{"compound": "H₂S₃", "space_group": "Fdd2", "method": "evGW0 from r2SCAN", "evGW0 direct band gap [eV]": 5.77}
{"compound": "Ge3N4", "space_group": "P-43m", "method": "evGW0 from r2SCAN", "evGW0 direct band gap [eV]": 3.61}